Calculated properties

Task: estimate the DFT-r2SCAN result for Ba2ZrPbO6 (space group P4/mmm).
Answer: unit cell volume (10 atoms) 152.8 Å³

Task: estimate the DFT-r2SCAN result for Sc3InN4 (space group Pm-3m).
Answer: volume of the unit cell (8 atoms) 94.43 Å³ and volume per atom 11.80 Å³

Q: What does DFT-r2SCAN give for TaMo5 (space group Cmmm)?
A: The unit cell volume (Z = 2) is 191.6 Å³ and the volume per atom is 15.97 Å³.

Q: What does PBE+U give for NaCr4Mn3O12 (space group Im-3)?
A: The unit cell volume is 410.4 Å³ and the number of formula units Z is 2.

Task: estimate the HSE03 result for Nb2VRu6Zn3 (space group Immm).
Answer: unit cell volume 335.9 Å³ and number of atoms in the cell 24

Task: estimate the revPBE result for Sn2N2S (space group Immm).
Answer: cell volume 183.4 Å³, number of formula units Z 2 and volume per atom 18.34 Å³

Task: estimate the PET-OMAD-S (machine-learned potential) result for NbTiRuC (space group P-6m2).
Answer: volume of the conventional unit cell (8 atoms) 103.4 Å³

Task: estimate the DFT-r2SCAN result for ferroelectric lithium tantalate.
Answer: volume of the conventional unit cell (hexagonal axes) 315.4 Å³ and number of atoms in the cell 30

Q: What does Stillinger-Weber (force field) give for Hg2Zn3Se3Te2 (space group Cm)?
A: The cell volume is 538.7 Å³ and the number of formula units Z is 2.

Task: estimate the DFT (LDA) result for MgCd3S2Se2 (space group R3m).
Answer: cell volume (hexagonal axes, 24 atoms) 611.9 Å³ and volume per atom 25.50 Å³

Task: estimate the DFT-r2SCAN result for Sr5LaIn6 (space group Cmmm).
Answer: conventional cell volume 791.0 Å³ and number of atoms in the cell 24

Q: What does DFT-PBE give for cupric oxide (space group P42/mmc)?
A: The cell volume is 44.79 Å³ and the number of formula units Z is 2.